Q: What does HSE06 with spin–orbit coupling give for holes in C12H14O16Zn3 [P-1] (remark: The holes are so heavy that they may hop rather than move in bands, which the calculation assumes)?
A: The Seebeck coefficient at 600 K and a carrier concentration of 1e+18 cm⁻³ is 735 μV/K, the Seebeck coefficient at 600 K and a carrier concentration of 1e+19 cm⁻³ is 537 μV/K, the Seebeck coefficient at 600 K and a carrier concentration of 1e+20 cm⁻³ is 337 μV/K and the Seebeck coefficient at 600 K and a carrier concentration of 1e+21 cm⁻³ is 122 μV/K.